First-principles data

[r2SCAN] Ca11(CN2)2N6 (space group P4_2/mnm, #136): m* of holes parallel to the (001) plane = 33 mₑ, hole effective mass along [001] = 0.74 mₑ
[r²SCAN+rVV10] RbYHgS3 (space group Cmcm, #63): a-axis hole effective mass = 0.88 mₑ, mh* along b = 1.8 mₑ, hole effective mass along [001] = 2.1 mₑ